Computed values

| crystal | space group | method | ΔE vs. Cm order [meV/atom] |
|---|---|---|---|
| Ag2CdSiS3Te | P1 | DFT (r2SCAN) | -6.995 |